DFT results

LiF in Fm-3m / BLYP / conventional cell volume 68.08 Å³ / number of formula units Z 4
In2Ga2Al3N7 in Cm / DFT (r2SCAN) / conventional cell volume (28 atoms) 336.4 Å³ / volume per atom 12.02 Å³
Ba16Zr3Ti12RuO48 in P1 / HSEsol / conventional cell volume (Z = 1) 1028 Å³ / volume per atom 12.85 Å³
Rb3KSr2Pb2 in Pm / AM05 / conventional cell volume 404.2 Å³ / number of formula units Z 1
VCu3P2 in P21 / DFT (r2SCAN) / conventional cell volume 615.8 Å³ / number of formula units Z 8
RbAgTe in P63/mmc / GAM / conventional cell volume 228.5 Å³ / number of formula units Z 2 / volume per atom 38.08 Å³
HfZrInN in P-3m1 / rev-vdW-DF2 / conventional cell volume (8 atoms) 135.9 Å³
PNO2H6 in C2/m / DFT-LDA / conventional cell volume 152.8 Å³ / number of atoms in the cell 20
Rb2NaTiOF5 in I4mm / DFT (r2SCAN) / conventional cell volume (Z = 2) 303.4 Å³
CuC5N3H4S in P2_1 / CHGNet 0.3.0+D3(BJ) (machine-learned potential) / conventional cell volume 295.3 Å³ / number of formula units Z 2
CuMoO3 in P1 / DFT (r2SCAN) / conventional cell volume (Z = 16) 1082 Å³
Nb4VCo5 in P4/mmm / DFT (PBEsol) / conventional cell volume 131.4 Å³ / number of atoms in the cell 10
VNbMoP3 in R3 / SOGGA / conventional cell volume (hexagonal axes) 253.6 Å³ / number of formula units Z 3 / volume per atom 14.09 Å³
MnP-type RhAs / DFT (PBE) / conventional cell volume (Z = 4) 127.4 Å³
SrGaTaSe5 in C2/c / DFT (r2SCAN) / conventional cell volume (32 atoms) 859.5 Å³
CaPdAl in Pbcm / DFT (r2SCAN) / conventional cell volume (Z = 4) 250.2 Å³
Mg5S3SeTe in Imm2 / hybrid DFT (HSE06) / conventional cell volume 507.2 Å³ / number of formula units Z 2
BaCdIn in C2/m / PET-OMat-S (machine-learned potential) / conventional cell volume 401.3 Å³ / number of atoms in the cell 12 / volume per atom 33.44 Å³
Tb2Mg3Ni2 in Cmmm / DFT (r2SCAN) / conventional cell volume (Z = 2) 300.2 Å³ / volume per atom 21.44 Å³
CuPt-ordered Al0.5Ga0.5As / RPBE / conventional cell volume (hexagonal axes, 12 atoms) 295.3 Å³ / volume per atom 24.61 Å³
NaPtAuO4 in Imma / DFT (r2SCAN) / conventional cell volume 380.5 Å³ / number of formula units Z 4
L12 Cu3Al in Pm-3m / DFT (PBEsol) / conventional cell volume (Z = 1) 47.89 Å³
ZrPtPdIn in F-43m / DFT (r2SCAN) / conventional cell volume 286.5 Å³ / number of formula units Z 4
ThAl3 in P6_3/mmc / DFT (PBEsol) / conventional cell volume (Z = 2) 166.2 Å³ / volume per atom 20.77 Å³